DFT results

## rhombohedral CdGa4Sb4Se (R3m)
r2SCAN with independent particles and HSE06's gap results
polarization-dependent absorption edge shift: 0.22 eV
IPA optical dielectric constant: 11.62
photovoltaic efficiency limit for an absorber thickness of 500 nm: 26.3 %
α at λ = 589 nm: 8.74 per μm